At the r2SCAN level, LaAg2F6 (space group No. 12) (remark: elastically unstable) shows a single-crystal elastic constant C11 of 47.8 GPa, a single-crystal elastic constant C12 of 27.8 GPa, a single-crystal elastic constant C13 of 48.4 GPa, a single-crystal elastic constant C22 of 115 GPa, a single-crystal elastic constant C23 of 30.6 GPa and a single-crystal elastic constant C33 of 81.7 GPa.
According to r2SCAN, TiAu4 (space group No. 87) has a free-carrier plasma frequency of 2.76 eV, a vF,rms of 3.67 ×10⁵ m/s, a λ × ρ0 of 26.8 ×10⁻¹⁶ Ω m², a minimum unscreened plasma frequency of 2.16 eV, an ωp,max of 3.68 eV and a product of bulk resistivity and mean free path (ρ0λ) along the optimal axis of 14.3 ×10⁻¹⁶ Ω m².
According to r²SCAN shifted to the HSE06 gap, KUO3I (space group No. 11) has a refractive index n (λ → ∞) of 2.02, a high-frequency dielectric constant ε∞ of 4.06, an index of refraction at 589 nm of 2.17, an optical anisotropy Δn in the long-wavelength limit of 0.179, a birefringence Δn at 589 nm of 0.359 and an optical absorption edge at 1 μm⁻¹ (direct transitions only) of 2.62 eV.
At the HSE06 level, Cl substituting for Se in Bi3SeS3 (space group P21/m) (1 in 4) (remark: doubtful) shows an average DOS within approximately ±0.4 eV of the Fermi level of 0.183 states/eV per atom.
At the r²SCAN+rVV10 level, RhPBr2 (space group No. 156) shows an energy above the ground-state hull of 0.0 meV atom⁻¹, an E_coh per atom of 3.73 eV per atom and a density ρ of 5.57 g/cc.
According to r2SCAN, Ca2Au6In (space group No. 164) has a minimum gold–indium bond distance d_min of 2.73 Å and a minimum calcium–gold bond distance d_min of 3.21 Å.
According to r²SCAN+rVV10, ThNi2(0001)/V2O5(001) (remark: this method failed a lab check: work of separation) has a work of separation of 5.40 J m⁻².
According to r2SCAN, CsTlSnO3 (space group No. 15) has an electron effective mass along a direction 10° from [10−1] of 0.69 m_0, an electron effective mass along a direction 23° from the reciprocal axis c* of 0.73 m_0 and an electron mass parallel to the b-axis of 0.81 m_0.
According to r2SCAN, GeSi7N16 (space group No. 148) has a shear modulus μ of 352 GPa and a tensile modulus of 786 GPa.
At the r²SCAN+rVV10 level, the (0001) surface of LaBiOSe2 (space group R-3m) shows a surface ionization potential (IP) of 6.28 eV.
According to r2SCAN, a (10-10)-oriented surface of RhSn4 (space group No. 152) (terminated by half a layer of Sn, with Sn beneath) has a specific surface energy of 0.79 J m⁻².
According to r2SCAN, CdAl2GeO6 (space group No. 15) has an energy above the ground-state hull of 82 meV atom⁻¹, an E_coh per atom of 5.34 eV per atom and a density ρ of 4.62 g/cc.
According to HSE06 (on a learned potential's structures, which DFT didn't relax again where its forces were small, with any size correction from that potential's own relaxations, and in HSE06's lattice), BaGe2O5 (barium digermanate) (space group No. 64) has a HSE06 migration barrier of interstitial Cu along the lowest-energy path of 0.202 eV.
At the PBEsol level, Ru2NiAl3 (space group P4/mmm) shows a frequency of the lowest Γ-point optical mode (negative values denote imaginary frequencies) of 125.6 cm⁻¹.
According to r²SCAN+rVV10, (Al2O3)0.383(MgO)0.34(SiO2)0.241(B2O3)0.035 glass (remark: a learned potential made the glass; this method failed its lab check; its conductivities tend to be low) has a vibrational thermal conductivity at 600 K in the Allen–Feldman model of 1.52 W m-1 K-1.
At the r2SCAN level, MgRh5 (space group No. 8) shows a net magnetization of 0.087 T and a DOS spin polarization at EF of 5 %.
According to r2SCAN, Nb2VMo8 (space group No. 1) has a shear modulus μ of 105 GPa, a tensile modulus of 275 GPa, a transverse contraction ratio of 0.31, a density ρ of 9.60 g/cc, an incompressibility K of 247 GPa and a universal anisotropy index A^U of 0.40.
At the r²SCAN+rVV10 level, Zr2TeS3 (space group C2/m) shows an energy above the ground-state hull of 12 meV atom⁻¹, an E_coh per atom of 5.55 eV per atom, a density ρ of 4.41 g/cc and an energy of formation including the spin-orbit interaction of -1.598 eV per atom.
According to r²SCAN with HSE06 band edges, a Mg substitutional on Sc (Mg_Sc) in ScIn(BO3)2 (space group No. 148) (remark: further charges may be stable) has a zero-phonon line for electron capture in charge state 0 of 4.71 eV, a dFC (electron capture, initial charge state 0) of 1.18 eV, an average phonon energy ⟨ħω⟩ for electron trapping at a defect of charge 0 of 91 meV, a HR factor S, lower limit (e⁻ capture, charge state 0) of 13.0, a classical nonradiative multiphonon (NMP) barrier for electron capture in charge state 0 of 2.63 eV and an emission peak energy for radiative electron capture in charge state 0 of 3.53 eV.
At the vdW-DF-C09 level, a (110)-oriented surface of LaY2Cu (space group No. 123) (4.9 Å thin film) shows a computed band gap of 0.00 eV.
At the r²SCAN + spin-orbit coupling level, p-type conduction in Mg2Si2AsP3 (space group No. 5) shows a Seebeck coefficient S at T = 900 K and doping concentration 1e+18 cm⁻³ of 742 uV/K, a Seebeck coefficient S at T = 900 K and doping concentration 1e+19 cm⁻³ of 544 uV/K, a Seebeck coefficient S at T = 900 K and doping concentration 1e+20 cm⁻³ of 352 uV/K and a Seebeck coefficient S at T = 900 K and doping concentration 1e+21 cm⁻³ of 175 uV/K.
According to r2SCAN, Ir-193 Moessbauer spectrometry of Co5Ni4Ir (space group No. 1) has an Ir isomer shift δ (vs. Ir metal) of 1.11 mm/s.
At the PBEsol level, CdGePAs (space group No. 24) shows a formation energy of -0.06 eV per atom.
According to r²SCAN + spin-orbit coupling, electrons in TiCoAs (space group Pnma) (remark: The undoped crystal's own electrons and holes change the coefficient by 10 μV/K or more up to 10²⁰ per cm³ at 300 K, up to 10²¹ at 600 K and up to 10²¹ at 900 K, and the second set's often at heavier doping and lower temperature too. Those values hang on the overlap, and on giving electrons and holes the same relaxation time. r2SCAN can close a real gap. HSE06 gives these bands no gap) has a Seebeck coefficient S at T = 300 K and doping concentration 1e+18 cm⁻³ of -4 uV/K, a Seebeck coefficient S at T = 300 K and doping concentration 1e+19 cm⁻³ of -5 uV/K, a Seebeck coefficient S at T = 300 K and doping concentration 1e+20 cm⁻³ of -14 uV/K and a Seebeck coefficient S at T = 300 K and doping concentration 1e+21 cm⁻³ of -39 uV/K.
According to r2SCAN, Sr2CaTi3O9 (space group No. 6) has a mean net atomic charge of Sr from Bader analysis of 1.62 e, a mean net atomic charge of Ca from Bader analysis of 1.63 e, a mean net atomic charge of Ti from Bader analysis of 2.33 e and a mean net atomic charge of O from Bader analysis of -1.32 e.
At the r²SCAN+rVV10 level, In2O3–ZnO glass (88.7 mol% In2O3, 11.3 mol% ZnO) (remark: a learned potential made the glass) shows a density ρ of 6.79 g/cc.
According to r²SCAN+rVV10, K3Bi3HfSe8 (space group No. 166) has an energy above the ground-state hull of 9 meV atom⁻¹, an E_coh per atom of 3.62 eV per atom, a density ρ of 5.57 g/cc and an energy of formation including the spin-orbit interaction of -0.980 eV per atom.
At the r²SCAN+rVV10 level, ThICl (space group P21/m) shows an exfoliation energy (E_exf) of 13.9 meV/Å^2, a layer exfoliation energy (ΔE_exf) of 56 meV atom⁻¹, an exfoliation energy from a more stable stacking of 16.3 meV/Å^2, a Fermi-level DOS of the isolated layer of 0.46 per eV per atom and a monolayer work function of 4.47 eV.
At the HSE06 level, a Sr substitutional on Si (Sr_Si) in 4H-silicon carbide (space group No. 186) (site 2a: 0 0 0) shows a ZPL (h⁺ capture at q = -2) of 1.81 eV, a reorganization energy for hole capture by the q = -2 defect of 0.44 eV, a mean energy of the phonons coupled to hole capture by a centre of charge -2 of 62 meV, a lower limit of the Huang-Rhys parameter for hole capture at q = -2 of 7.2, a classical hole capture barrier (q = -2) of 1.05 eV and an Eem (radiative h⁺ capture, initial charge -2) of 1.36 eV.
At the HSE06 level, Tl2InPuCl8 (space group No. 10) shows a computed band gap of 3.11 eV.
According to Boltzmann equation in r²SCAN, Cs6Sr2Si2S8IBr (space group No. 4) (temperature: 300) has a mean relative phonon linewidth at 300 K (BTE, r2SCAN) of 8.40 %.
According to r²SCAN+rVV10, C14H18O12S2Zn (space group No. 2) has an electron effective mass mn* (density of states) of 5.5 m_0, an effective density of states for electrons at T = 300 K of 3.3e+20 per cm³, an energy offset of the second conduction band from the first of 0.08 eV, an effective mass of holes of 4.3 m_0, an effective hole mass for density of states calculations of 4.3 m_0 and a NV (300 K) of 2.3e+20 per cm³.